Ti₂VPd (space group P4₂/mmc) by r2SCAN => cell volume 121.1 Å³, number of atoms in the cell 8, volume per atom 15.13 Å³
InAlO₃ (space group R32) by PBE => unit cell volume (hexagonal axes, Z = 6) 327.3 Å³
K₂CeSnSe₄ (space group P2/m) by r2SCAN+rVV10 => unit cell volume (Z = 1) 239.3 Å³
FeRu₄CoAl₆ (space group Amm2) by PET-OMat-S (machine-learned potential) (remark: not the ground state) => unit cell volume 315.0 Å³, number of formula units Z 2
SrZrN2 (space group I-42d) by r2SCAN => unit cell volume 285.3 Å³, number of formula units Z 4, volume per atom 17.83 Å³
TeSe5 (space group C2) by optB86b-vdW => cell volume (Z = 2) 317.5 Å³
CuAgP (space group F-43m) by r2SCAN-L => unit cell volume 197.2 Å³, number of formula units Z 4
TiBr₂Cl (space group Amm2) by r2SCAN+U+rVV10 => unit cell volume 443.4 Å³, number of formula units Z 4, volume per atom 27.71 Å³
Pb(BF4)F (space group Cm) by r2SCAN => unit cell volume (14 atoms) 196.8 Å³, volume per atom 14.06 Å³
NbSiC₂ (space group P3m1) by PET-OMat-S (machine-learned potential) => cell volume (8 atoms) 99.57 Å³
Mg₃Zn₅B (space group P6̄2m) by PBEsol => cell volume V (Z = 1) 136.5 Å³
NbO₂ (space group C2/m) by SevenNet-l3i5 (machine-learned potential) => unit cell volume (24 atoms) 336.9 Å³